DFT results

Within r2SCAN+rVV10, C6H3Br3N2 [Pca21, orthorhombic] is found to have an electrons per atom (filled shells, Br 4p) of 4.9 and a band centre from the valence band top (filled shells, Br 4p) of -2.99 eV. Within DFT-r2SCAN, AlGaSc6 [P4/mmm, tetragonal] is found to have an electrons per atom (filled shells, Al 3p) of 2.8 and a band centre from the Fermi level (filled shells, Al 3p) of -1.85 eV. C9H11N3O3S2 [P-1, triclinic] was studied in r2SCAN+rVV10, where its electrons per atom (filled shells, C 2p) equals 2.8, its band centre from the valence band top (filled shells, C 2p) equals -4.97 eV, its electrons per atom (filled shells, H 1s) equals 0.6, its band centre from the valence band top (filled shells, H 1s) equals -5.85 eV, its electrons per atom (filled shells, O 2p) equals 4.8 and its band centre from the valence band top (filled shells, O 2p) equals -3.46 eV. YBaKBr6 [P-31c, trigonal] was studied in r2SCAN+rVV10, where its electrons per atom (filled shells, K 3p) equals 6.0, its band centre from the valence band top (filled shells, K 3p) equals -11.79 eV, its electrons per atom (filled shells, Ba 5p) equals 6.0, its band centre from the valence band top (filled shells, Ba 5p) equals -11.13 eV, its electrons per atom (filled shells, Y 4d) equals 1.7 and its electrons per atom (filled shells, Br 4p) equals 5.6. SnGa2Ta5 [I4/mcm, tetragonal] was studied in DFT-r2SCAN, where its electrons per atom (filled shells, Sn 5s) equals 1.2, its band centre from the Fermi level (filled shells, Sn 5s) equals -8.64 eV, its electrons per atom (filled shells, Sn 5p) equals 2.9 and its band centre from the Fermi level (filled shells, Sn 5p) equals -3.53 eV. In2Rh4NiMg [P4/mmm, tetragonal] was studied in DFT-r2SCAN, where its electrons per atom (filled shells, Ni 3d) equals 8.6, its band centre from the Fermi level (filled shells, Ni 3d) equals -2.36 eV, its electrons per atom (filled shells, Rh 4d) equals 8.5, its band centre from the Fermi level (filled shells, Rh 4d) equals -2.28 eV, its electrons per atom (filled shells, In 5s) equals 1.2 and its band centre from the Fermi level (filled shells, In 5s) equals -6.45 eV. Zr2TeSe2 [C2/c] was studied in DFT-r2SCAN, where its electrons per atom (filled shells, Se 4p) equals 4.5 and its band centre from the Fermi level (filled shells, Se 4p) equals -4.29 eV. Within DFT-r2SCAN, Nb3MnGa2C2 [P3m1] is found to have an electrons per atom (filled shells, Nb 4d) of 4.1, a band centre from the Fermi level (filled shells, Nb 4d) of -3.34 eV, an electrons per atom (filled shells, Mn 3d) of 5.6, a band centre from the Fermi level (filled shells, Mn 3d) of -3.14 eV, an electrons per atom (filled shells, Ga 4s) of 1.2 and a band centre from the Fermi level (filled shells, Ga 4s) of -6.56 eV. Bi4Ni4Hf3 [I-42m, tetragonal] was studied in DFT-r2SCAN, where its electrons per atom (filled shells, Bi 6p) equals 3.6 and its band centre from the valence band top (filled shells, Bi 6p) equals -3.13 eV. Within DFT-r2SCAN, YSc2ZnO [P4/mmm] is found to have an electrons per atom (filled shells, Y 4d) of 2.4, a band centre from the Fermi level (filled shells, Y 4d) of -1.94 eV, an electrons per atom (filled shells, Sc 3d) of 1.9, a band centre from the Fermi level (filled shells, Sc 3d) of -1.65 eV, an electrons per atom (filled shells, Zn 3d) of 9.9 and a band centre from the Fermi level (filled shells, Zn 3d) of -6.84 eV. SnZn2Rh3 [P-3m1, trigonal] was studied in DFT-r2SCAN, where its electrons per atom (filled shells, Rh 4d) equals 8.7, its band centre from the Fermi level (filled shells, Rh 4d) equals -2.45 eV, its electrons per atom (filled shells, Zn 3d) equals 10, its band centre from the Fermi level (filled shells, Zn 3d) equals -7.17 eV, its electrons per atom (filled shells, Sn 5s) equals 1.3 and its band centre from the Fermi level (filled shells, Sn 5s) equals -8.73 eV. TaEuNaKO5 [P4/nmm, tetragonal] was studied in DFT-r2SCAN, where its electrons per atom (filled shells, Ta 5d) equals 2.5, its band centre from the valence band top (filled shells, Ta 5d) equals -3.59 eV, its electrons per atom (filled shells, O 2p) equals 4.9 and its band centre from the valence band top (filled shells, O 2p) equals -2.27 eV. Within r2SCAN+rVV10, GaSr2O3Br [P4/nmm, tetragonal] is found to have an electrons per atom (filled shells, Ga 4s) of 0.5, a band centre from the valence band top (filled shells, Ga 4s) of -5.90 eV, an electrons per atom (filled shells, Ga 4p) of 0.8, a band centre from the valence band top (filled shells, Ga 4p) of -3.39 eV, an electrons per atom (filled shells, O 2p) of 5.2 and a band centre from the valence band top (filled shells, O 2p) of -1.85 eV. GaMnSrP [P4/nmm, tetragonal] was studied in r2SCAN+rVV10, where its electrons per atom (filled shells, P 3p) equals 4.5 and its band centre from the Fermi level (filled shells, P 3p) equals -3.95 eV. La6WO12 [R-3] was studied in DFT-r2SCAN, where its electrons per atom (filled shells, La 5d) equals 1.1, its band centre from the valence band top (filled shells, La 5d) equals -1.83 eV, its electrons per atom (filled shells, La 4f) equals 0.2, its band centre from the valence band top (filled shells, La 4f) equals -0.88 eV, its electrons per atom (filled shells, W 5d) equals 3.0 and its band centre from the valence band top (filled shells, W 5d) equals -3.89 eV. Within r2SCAN+U, CoLaSeO6 [P312, trigonal] is found to have an electrons per atom (filled shells, La 5d) of 1.0, a band centre from the valence band top (filled shells, La 5d) of -3.55 eV, an electrons per atom (filled shells, La 4f) of 0.2, a band centre from the valence band top (filled shells, La 4f) of -2.25 eV, an electrons per atom (filled shells, Co 3d) of 7.1 and a band centre from the valence band top (filled shells, Co 3d) of -2.00 eV.